First-principles data

Compound; Symmetry; System; Theory; Result
Sc(0001)/monolayer MoTe2 contact; -; -; r²SCAN+rVV10; "W_ad (unrelaxed) 1.546 J m⁻²; interface distance d 2.574 angstrom; contact work function 3.476 eV; vacuum level shift on adding the 2D layer 0.744 eV"
ordered CaTe0.5Se0.25S0.25; P2/m, no. 10; -; r²SCAN+rVV10; splitting of the top two valence bands 0.01 eV
PtSiZr2; Amm2, no. 38; -; r2SCAN; "ε′(633 nm) 0.93; dielectric loss factor ε″ at 633 nm wavelength 20"
ordered Ga0.2Al0.8P; I-4, no. 82; +1.6% biaxial strain in the (001) plane, other dimensions held; r2SCAN; "mean nearest-neighbor separation 2.392 angstrom; smallest first-neighbour distance of gallium 2.395 angstrom; d_max from Ga to its first coordination shell 2.395 angstrom"